Simulation summary

- orthorhombic NiCu (space group No. 62): DFT (r2SCAN) total magnetic moment per formula unit 0.56 μB
- BaPtSi (space group P213): DFT (r2SCAN) total spin moment per formula unit 0.00 μB
- trigonal bismuth uranate (space group No. 164): r²SCAN+D4 magnetic moment per formula unit 0.00 μB
- Th4As3Se (space group Pmmm): r²SCAN+rVV10 net magnetic moment 0.00 μB per formula unit
- tetragonal SrY2Cu2O6 (space group No. 139): r²SCAN+U net moment 0.00 μB/formula unit
- Mn2GeO4 (space group I-42d): DFT (r2SCAN) magnetic moment 0.00 μB/formula unit
- monoclinic CsZnZrTe3 (space group No. 11): r²SCAN+rVV10 net moment per formula unit 0.00 μB
- rhombohedral Mg3Rh3In (space group No. 166): DFT (r2SCAN) total magnetic moment per formula unit 0.00 μB